DFT results

Compound & Space group & Functional & Phonon contribution to the entropy (T = 50 K) [J/(mol K)] & Phonon contribution to the entropy (T = 100 K) [J/(mol K)] & Phonon contribution to the entropy (T = 200 K) [J/(mol K)] & Phonon contribution to the entropy (T = 298 K) [J/(mol K)] & Phonon contribution to the entropy (T = 600 K) [J/(mol K)] & Phonon contribution to the entropy (T = 1000 K) [J/(mol K)] \\
\hline
ordered Mg$_{0.5}$Cd$_{0.5}$Se & No. 115 & r²SCAN+rVV10 & 12.6 & 30.0 & 57.0 & 75.2 & 108.8 & 134.2 \\
α-CdCs$_2$I$_4$ & No. 11 & r²SCAN+rVV10 & 135.1 & 237.3 & 352.1 & 420.7 & 542.5 & 631.4 \\
RhBiSr$_3$O$_6$ & No. 167 & DFT (r2SCAN) & 22 & 78 & 190 & 277 & 453 & 590 \\
Sc2Zr5O13 & R3 & DFT (r2SCAN) & 16 & 72 & 220 & 354 & 652 & 896 \\
K2NiF6 & Fm-3m & r²SCAN+U & 27.0 & 80.1 & 170.1 & 238.5 & 379.8 & 490.5 \\
TiBO$_3$ & No. 15 & r²SCAN+U & 1.5 & 10.0 & 37.0 & 64.0 & 128.5 & 185.5 \\
CsCl-type GaIr & - & DFT (r2SCAN) & 7.2 & 24.8 & 52.6 & 71.2 & 105.2 & 130.4 \\
PdRb$_2$CsF$_5$ & No. 127 & DFT (r2SCAN) & 57.6 & 140.4 & 257.4 & 335.7 & 485.1 & 597.6 \\
Bi3NF6 & Pbcm & DFT (r2SCAN) & 42 & 113 & 231 & 316 & 479 & 604 \\
SnBiSbO$_6$ & No. 163 & DFT (r2SCAN) & 17.1 & 53.1 & 125.1 & 187.2 & 322.2 & 431.1 \\
Na2MoO2F4 & P21/c & DFT (r2SCAN) & 21.6 & 67.5 & 156.6 & 225.0 & 364.5 & 474.3 \\
KSi$_2$N$_3$ & No. 36 & DFT (r2SCAN) & 1.2 & 10.2 & 40.8 & 72.0 & 150.6 & 220.2 \\
Bi$_2$Pb$_2$Se$_5$ & No. 164 & r²SCAN+rVV10 & 84.6 & 197.1 & 339.3 & 425.7 & 581.4 & 695.7 \\
NbP2S8 & P-4n2 & DFT (r2SCAN) & 31 & 87 & 195 & 279 & 453 & 588 \\
MgFeC$_2$O$_6$ & No. 2 & r²SCAN+U & 5 & 28 & 89 & 143 & 268 & 380 \\
Al$_{10}$Ge$_2$O$_{19}$ & No. 36 & DFT (r2SCAN) & 12 & 68 & 236 & 406 & 825 & 1187 \\